Simulation summary

BEEF-vdW run on tetragonal Li2GeCl4 [I4/mmm] finished: lowest ω_opt(Γ) (< 0 if imaginary) = -234.0 cm⁻¹
r²SCAN+D3(BJ) run on orthorhombic AgHS [Aem2], +1.5% biaxial strain in the (100) plane finished: lowest ω_opt(Γ) (< 0 if imaginary) = 47.23 cm⁻¹
BEEF-vdW run on Cs2PbCl2At2 [I4/mmm], at 1.5 GPa finished: lowest ω_opt(Γ) (< 0 if imaginary) = 22.25 cm⁻¹
PBEsol run on orthorhombic HfVCSi [Pmn21] finished: lowest ω_opt(Γ) (< 0 if imaginary) = 91.54 cm⁻¹, λe-ph = 0.880, electronic mean free path ℓ at room temperature = 1.777 nm
SevenNet-l3i5 (machine-learned potential) run on orthorhombic TiVTaC3 [Imm2] finished: lowest ω_opt(Γ) (< 0 if imaginary) = 122.5 cm⁻¹
r²SCAN run on BeCd2Zn2Te5 [Imm2] finished: lowest ω_opt(Γ) (< 0 if imaginary) = 32.01 cm⁻¹, average high-frequency dielectric constant = 7.572, polarization-averaged long-wavelength refractive index = 2.752
r²SCAN run on monoclinic FeNi2Te4 [C2/m] finished: lowest ω_opt(Γ) (< 0 if imaginary) = 59.21 cm⁻¹
HSE06 run on tetragonal Ta2Pd [P4/nmm] finished: lowest ω_opt(Γ) (< 0 if imaginary) = 82.78 cm⁻¹
HSE06 run on antifluorite lithium telluride [Fm-3m], -1.5% biaxial strain in the (001) plane finished: lowest ω_opt(Γ) (< 0 if imaginary) = 260.9 cm⁻¹
r²SCAN run on tetragonal BeHg2Zn2Se5 [I-4m2], +1.2% uniaxial strain along [100] finished: lowest ω_opt(Γ) (< 0 if imaginary) = 22.29 cm⁻¹
HSE06+D3 run on monoclinic ordered MgBr0.5I1.5 [Pm], -1.5% uniaxial strain along [010] finished: lowest ω_opt(Γ) (< 0 if imaginary) = 64.44 cm⁻¹
PBEsol run on Ba2InPO6 [Fm-3m], +2.25% biaxial strain in the (001) plane, other dimensions held finished: lowest ω_opt(Γ) (< 0 if imaginary) = 89.85 cm⁻¹
r²SCAN run on tetragonal GaAl2As3 [I-4m2], +1.2% biaxial strain in the (110) plane finished: lowest ω_opt(Γ) (< 0 if imaginary) = 80.67 cm⁻¹, Tr(κL)/3 at room temperature = 42.13 W/mK, phonon thermal conductivity κph in the plane normal to c at room temperature = 46.41 W/mK, average κL at room temperature (isotopically pure) = 42.77 W/mK
HSE06 run on tetragonal BaIr2Sb2 [I4/mmm] finished: lowest ω_opt(Γ) (< 0 if imaginary) = 72.36 cm⁻¹
MACE-MPA-0 (machine-learned potential) run on orthorhombic WCo5Pd2 [Fmmm] finished: lowest ω_opt(Γ) (< 0 if imaginary) = 83.02 cm⁻¹
PBEsol run on tetragonal Sc2InAl2N5 [I4mm] finished: lowest ω_opt(Γ) (< 0 if imaginary) = 90.24 cm⁻¹
LDA run on monoclinic CoAlSi [P21/m] finished: lowest ω_opt(Γ) (< 0 if imaginary) = 187.4 cm⁻¹
rev-vdW-DF2 run on cubic MgIrCuAl [F-43m] finished: lowest ω_opt(Γ) (< 0 if imaginary) = 121.6 cm⁻¹
PBEsol run on cubic LiScAuTl [F-43m] finished: lowest ω_opt(Γ) (< 0 if imaginary) = 115.3 cm⁻¹
HSE06+D3 run on hexagonal H (hydrogen) [P63/mmc], at 1 GPa (remark: doubtful: two programs disagree under rVV10) finished: lowest ω_opt(Γ) (< 0 if imaginary) = -192.7 cm⁻¹
HSE06 run on Cu3Au-type Ni3In, +2% uniaxial strain along [110] finished: lowest ω_opt(Γ) (< 0 if imaginary) = 140.7 cm⁻¹
r²SCAN run on tetragonal Au2Sn [I4/mmm] finished: lowest ω_opt(Γ) (< 0 if imaginary) = 54.52 cm⁻¹
PET-MAD-S 1.6+D3(BJ) (machine-learned potential) run on trigonal In2Al2AsBi3 [P3m1], on the lattice of In2Al2AsSb3 finished: lowest ω_opt(Γ) (< 0 if imaginary) = 17.58 cm⁻¹
MACE-MPA-0 (machine-learned potential) run on MgBeZn2Te4 [R3m], -2.4% biaxial strain in the (10-10) plane finished: lowest ω_opt(Γ) (< 0 if imaginary) = 30.37 cm⁻¹
r²SCAN run on trigonal InAl5As3P3 [P3m1], -1% biaxial strain in the (0001) plane finished: lowest ω_opt(Γ) (< 0 if imaginary) = 40.02 cm⁻¹
CHGNet 0.3.0+D3(BJ) (machine-learned potential) run on rhombohedral SrBi2O4 [R-3m], +4.5% uniaxial strain along [11-20] finished: lowest ω_opt(Γ) (< 0 if imaginary) = 40.98 cm⁻¹
Hartree-Fock+SOC run on KIrO2 [P-3m1] finished: lowest ω_opt(Γ) (< 0 if imaginary) = 81.21 cm⁻¹
rVV10 run on monoclinic BiSI (bismuth sulfoiodide) [C2/m] finished: lowest ω_opt(Γ) (< 0 if imaginary) = 36.19 cm⁻¹
LDA run on ScInS2 [P63/mmc] finished: lowest ω_opt(Γ) (< 0 if imaginary) = 38.63 cm⁻¹
HSE06 run on cubic MnRhCoSi [F-43m] finished: lowest ω_opt(Γ) (< 0 if imaginary) = 223.7 cm⁻¹
LDA run on tetragonal Cu2CdSnTe4 [I-42m] finished: lowest ω_opt(Γ) (< 0 if imaginary) = 44.64 cm⁻¹
PET-OMat-S (machine-learned potential) run on rhombohedral BeZn4SSe4 [R3m] finished: lowest ω_opt(Γ) (< 0 if imaginary) = 40.06 cm⁻¹